orthorhombic BeSiN$_{2}$ [#33] / r2SCAN, Reuss's bound at 300 K / r2SCAN-calculated K$_{Reuss}$ at 300 K: 227.3 GPa